Simulation summary

ClH$_3$O$_3$Zn$_2$ [Pnma, No. 62] by DFT-r2SCAN → hole eff. mass (b direction) 1.6 m0, m$_h$* along c 3.3 m0, m$_h$* along a 7.9 m0
Ge$_4$La$_2$Pt$_3$Sn [P-4m2, No. 115] by DFT-r2SCAN → D$_{calc}$ 10.3 g/cm3